First-principles data

Ir1 K2 Se6 (R-3)
functional: r2SCAN+rVV10
volume of the unit cell (hexagonal axes, Z = 3): 685.3 Å³

Al1 Cu1 Sn2 (I4/mmm)
functional: r2SCAN
unit cell volume (16 atoms): 335.5 Å³

Ge1 Ti2 (I4/mcm)
functional: MACE-MPA-0 (machine-learned potential)
unit cell volume: 192.3 Å³
number of atoms in the cell: 12

PdAg3 (Pm-3m)
functional: r2SCAN+SOC
conventional cell volume: 66.33 Å³
number of formula units Z: 1

Ni3 Pd1 Pt2 Si2 (Pm)
functional: PBE
unit cell volume (8 atoms): 103.9 Å³

Sc1 Se2 Tl1 (R-3m)
functional: MACE-MPA-0 (machine-learned potential)
unit cell volume (hexagonal axes, 12 atoms): 319.1 Å³

Be1 Na1 P1 (Pnma)
functional: LAK
unit-cell volume: 175.4 Å³
number of formula units Z: 4

Cd1 Cu2 Ge1 O4 (I-42m)
functional: PBEsol
unit cell volume (16 atoms): 201.0 Å³

N1 Pr1 Rh2 Sb1 (Cmcm)
functional: r2SCAN
cell volume: 351.2 Å³
number of atoms in the cell: 20

Cr2 Mo8 Nb1 Ta1 (C2/m)
functional: PBEsol
volume of the conventional unit cell (24 atoms): 360.4 Å³

As2 In5 N3 (R-3m)
functional: PET-OMat-S (machine-learned potential)
unit cell volume (hexagonal axes, 30 atoms): 511.6 Å³
volume per atom: 17.05 Å³

Au1 Pd4 (Immm)
functional: PET-OMAD-S (machine-learned potential)
conventional cell volume (Z = 2): 150.0 Å³

B6 Nb1 Sc2 (P6/mmm)
functional: r2SCAN
volume of the conventional unit cell: 86.58 Å³
number of atoms in the cell: 9

Co1 Ni1 Se6 Y2 (R-3)
functional: HSE06
cell volume V (hexagonal axes, Z = 3): 594.1 Å³

body-centered cubic tungsten
functional: r2SCAN
unit cell volume (2 atoms): 31.41 Å³

beryllium carbonate (Aem2)
functional: r2SCAN0
cell volume V: 405.6 Å³
number of atoms in the cell: 40

Be1 P2 Sn1 (I-42d)
functional: r2SCAN+rVV10
unit cell volume: 315.8 Å³
number of formula units Z: 4

RbAuS (Cmcm)
functional: PBEsol
unit cell volume (Z = 4): 352.6 Å³
volume per atom: 29.38 Å³

Cs2AsBr5 (I4mm)
functional: r2SCAN+D3(BJ)
unit cell volume: 620.7 Å³
number of atoms in the cell: 16
volume per atom: 38.80 Å³

Al1 C2 Sc2 W1 (P6_3/mmc)
functional: r2SCAN
unit cell volume: 170.5 Å³
number of atoms in the cell: 12

silicon carbide (Pnnm)
functional: PBEsol
unit cell volume: 86.47 Å³
number of formula units Z: 4

Ag2BiO3 (Pnn2)
functional: r2SCAN
unit cell volume: 365.3 Å³
number of formula units Z: 4
volume per atom: 15.22 Å³

Li1 Nb1 Os1 Si1 (F-43m)
functional: LDA
unit-cell volume: 213.4 Å³
number of formula units Z: 4

Cu1 Rh1 (Cmmm)
functional: PET-OMat-S (machine-learned potential)
volume of the unit cell: 53.49 Å³
number of formula units Z: 2

B1 S3 Y1 (P2_1/c)
functional: r2SCAN
unit-cell volume (20 atoms): 387.2 Å³
volume per atom: 19.36 Å³

PdSe6Cl2 (P21/c)
functional: r2SCAN+rVV10
unit cell volume (18 atoms): 466.0 Å³
volume per atom: 25.89 Å³

SrMn2CrF8 (Cmmm)
functional: r2SCAN+U
conventional cell volume (24 atoms): 352.6 Å³
volume per atom: 14.69 Å³

Eu2 Li2 Te3 (R-3m)
functional: PBE
cell volume (hexagonal axes, Z = 3): 630.6 Å³

BaPd2Se3 (P41212)
functional: r2SCAN
conventional cell volume (Z = 4): 649.4 Å³
volume per atom: 27.06 Å³

Al8 Cu3 Ir1 (P422)
functional: PET-OMAD-S (machine-learned potential)
unit-cell volume (Z = 1): 177.3 Å³

Y2IrPt3Ga4 (P-4m2)
functional: r2SCAN
volume of the conventional unit cell: 181.8 Å³
number of atoms in the cell: 10

Al1 Cu1 Pt1 (P3m1)
functional: PET-OMat-S (machine-learned potential)
cell volume V (3 atoms): 43.02 Å³